First-principles data

1. RbKZn2P2 (space group P-3m1): r2SCAN+rVV10 unit cell volume 148.1 Å³, number of formula units Z 1, volume per atom 24.68 Å³